Calculated properties

Crystal & Space group & System & Method & Remark & Result \\
\hline
monoclinic indium(III) oxide & C2/m, monoclinic & - & r2SCAN & - & ε(0) 21.3 \\
rhombohedral SrVSb₂ & R-3m, rhombohedral & on the lattice of SrZrSb2 & revTPSS & - & magnetic moment per atom 0.41 μB per atom \\
Zn3In & I4/mmm & on the lattice of Pd3In & PBEsol & - & lowest zone-centre optic mode frequency (negative when imaginary) 52.79 cm⁻¹ \\
monoclinic C₆H₁₅BrN₂O₄ & P2₁, monoclinic & - & r²SCAN+rVV10 & - & bulk modulus K 15 GPa \\
tetragonal Co₅Pd₃ & P4/mmm, tetragonal & - & r2SCAN & - & E_f 0.00 eV atom⁻¹ \\
cubic Ac₂Zr₂O₇ & Fd-3m, cubic & - & r²SCAN with spin–orbit coupling & - & spin-orbit splitting energy Δ0 of the valence band 0.081 eV; magnitude of the valence-band spin splitting 0.00 meV; k-linear spin-splitting coefficient of the valence band 0.00 eV Å; CB spin splitting 0.00 meV; conduction-band spin-splitting coefficient α 0.00 eV Å \\
triclinic C₇H₅Cl₂NO₂ & P-1, triclinic & - & LDA & doubtful & hole effective mass (harmonic mean over directions) 4.011 m_0 \\
HfTa6Sn6 & P6/mmm & - & r2SCAN & - & reflectance at 450 nm 48 %; reflectance at 550 nm 50 %; reflectance at 633 nm 53 %; reflectance at 650 nm 54 % \\